Computed values

r2SCAN predicts that Rb2SiSe3 [P-1, No. 2] has a cell volume V (Z = 2) of 407.4 Å³.
MACE-MPA-0 (machine-learned potential) gives BeCdHgS3 [P3m1] a conventional cell volume (Z = 1) of 134.1 Å³.
MACE-MPA-0 (machine-learned potential) gives Ga2B2AsSb3 [Pm, No. 6] a cell volume V of 178.8 Å³, a number of formula units Z of 1 and a volume per atom of 22.35 Å³.
r²SCAN+U gives LiCoBr2F [C2/m] a unit-cell volume of 3130 Å³ and a number of atoms in the cell of 160.
r2SCAN gives MgZr5Zn4 [P4/mmm] a cell volume (10 atoms) of 190.3 Å³ and a volume per atom of 19.03 Å³.
r2SCAN gives BaCrO2 [Cmcm, No. 63] a cell volume of 269.3 Å³ and a number of formula units Z of 4.
LDA gives GeSe [F-43m] a unit-cell volume (8 atoms) of 232.7 Å³.
PBEsol predicts that Sr3Si2Sb4 [C2/c, No. 15] has a volume of the conventional unit cell of 1137 Å³ and a number of formula units Z of 4.